| Compound | Symmetry | Case | Functional | Remark | Result |
|---|---|---|---|---|---|
| Ge–As–Sb–Se glass (12 at.% Ge, 31 at.% As, 9 at.% Sb and 48 at.% Se) | - | - | r2SCAN+rVV10 | a learned potential made the glass | harmonic specific heat at 100 K 0.214 J/(g K); harmonic specific heat at 150 K 0.256 J/(g K); harmonic specific heat at 200 K 0.276 J/(g K); harmonic specific heat at 250 K 0.287 J/(g K); harmonic specific heat at room temperature 0.293 J/(g K); harmonic specific heat at 400 K 0.300 J/(g K) |
| LaSiO glass (atomic ratio La:Si:O = 18.2:18.2:63.6) | - | N at the O position | HSE06 | this method missed its lab check; a learned potential made the glass; only 2 of 6 sites gave a value | standard deviation of the site distribution of vertical levels for the +1 to 0 transition, referenced to the valence band top 0.48 eV |
| Cs3LiPu2Cl9 | P-3m1 | - | r2SCAN+rVV10 | - | calculated band gap in the semiconducting spin channel 5.95 eV |
| crystalline W3Mg on amorphous HfSiO4 | - | - | r2SCAN with HSE06 band edges | a learned potential made the glass; doubtful | p-type barrier height 4.545 eV |